Simulation summary

## Zr3Zn in Pmmm
PET-OMat-S (machine-learned potential) results
unit cell volume: 83.38 Å³
number of formula units Z: 1
volume per atom: 20.84 Å³